According to GGA-PBE, MgMoO4 (C2/m) has a D_calc of 2.58 g/cm³, a decomposition energy (negative if stable) of -30 meV/atom and an energy of cohesion of 5.72 eV per atom.
At the r²SCAN level, Li4CaP2 (R-3m) shows a D_calc of 1.86 g/cm³, a decomposition energy (negative if stable) of 4 meV/atom and an energy of cohesion of 3.13 eV per atom.
At the r²SCAN level, EuTiO3Cl (C2/m) shows a D_calc of 5.09 g/cm³, a decomposition energy (negative if stable) of -15 meV/atom and an energy of cohesion of 5.91 eV per atom.
At the r2SCAN+U level, LiMn5O8 (C2/m) shows a D_calc of 4.62 g/cm³.
At the r²SCAN level, rocksalt lithium chloride (Fm-3m) (under biaxial strain of +1.5% in the (110) plane) shows a D_calc of 2.088 g/cm³, a mean nearest-neighbour distance of 2.554 Å, a d_min(Cl–first shell) of 2.554 Å, a largest Cl–ligand distance in the first coordination shell of 2.584 Å and a lattice strain perpendicular to the (110) planes of -0.836 %. As measured, unstrained LiCl (rock-salt, Fm-3m) has a density of 2.07 g/cm³.
At the GGA-PBEsol level, CdHgTe2 (R3m) shows a D_calc of 6.854 g/cm³, a mean nearest-neighbour distance of 2.815 Å, a lattice constant a of 4.603 Å, a c-axis length of 22.50 Å and an average nearest-neighbor distance at the 4-coordinate Hg site of 2.820 Å.
According to r²SCAN, La6Sc3Ni6H (R-3) (spin-unpolarized) has a D_calc of 6.31 g/cm³, an energy of cohesion of 4.42 eV per atom and a DOS at the Fermi level of 0.908 per eV per atom.
At the r²SCAN level, LiTiIrPt (F-43m) shows a D_calc of 13.37 g/cm³, an energy of cohesion of 5.60 eV per atom and a DOS at the Fermi level of 0.114 per eV per atom.
At the r²SCAN level, KMnInS3 (R3m) shows a D_calc of 3.65 g/cm³ and an energy of cohesion of 3.68 eV per atom.
At the r²SCAN level, Co2MoGa (Fm-3m) shows a D_calc of 9.37 g/cm³, a decomposition energy (negative if stable) of 49 meV/atom, an energy of cohesion of 4.56 eV per atom and a DOS at the Fermi level of 0.67 per eV per atom.
At the r²SCAN level, Mn2FeAuTe4 (P222_1) shows a D_calc of 6.04 g/cm³ and an energy of cohesion of 3.25 eV per atom.
At the r²SCAN level, cesium peroxide (Immm) shows a D_calc of 4.70 g/cm³, a decomposition energy (negative if stable) of -84 meV/atom and an energy of cohesion of 2.91 eV per atom. Measurements on it find a density of 4.74 g/cm³ (powder, X-ray density).